- Rb$_{2}$S$_{3}$ in #36: PBE volume of the unit cell (20 atoms) 642.4 Å³
- betaII-Li$_{2}$MnSiO$_{4}$: r2SCAN+U unit cell volume (16 atoms) 167.5 Å³
- AlB$_{4}$N$_{3}$P$_{2}$ in #160: GFN1-xTB (tight binding) unit-cell volume (hexagonal axes) 285.0 Å³, number of formula units Z 3, volume per atom 9.499 Å³
- Sc$_{2}$PtAs in #38: r2SCAN unit cell volume 151.9 Å³, number of formula units Z 2
- Cs$_{2}$MnFeC$_{6}$N$_{6}$ in #225: r2SCAN cell volume 1154 Å³, number of formula units Z 4
- Ba$_{2}$O(CO$_{3}$) in #42: r2SCAN volume of the unit cell (28 atoms) 474.0 Å³
- Sr2AsF in Pnma: r2SCAN unit cell volume 417.0 Å³, number of atoms in the cell 16
- SrB$_{2}$H$_{6}$ in #160: r2SCAN+rVV10 volume of the unit cell (hexagonal axes) 274.3 Å³, number of atoms in the cell 27